Calculated properties

Compound, Symmetry, Functional, Result
cesium scandium fluoride (CsSc₂F₇), "Cmmm, No. 65", r²SCAN shifted to the HSE06 gap, refractive index at long wavelengths 1.53; electronic permittivity 2.34; refractive index at 589 nm 1.54; birefringence at long wavelengths 0.028; birefringence at 589 nm 0.029; Abbe number 80
RuHCl₆, "C2/m, No. 12", r²SCAN+rVV10 shifted to the HSE06 gap, refractive index at long wavelengths 2.52; electronic permittivity 6.37; refractive index at 589 nm 3.48; birefringence at long wavelengths 0.453; birefringence at 589 nm 1.463; onset of direct absorption at 1 per μm 1.69 eV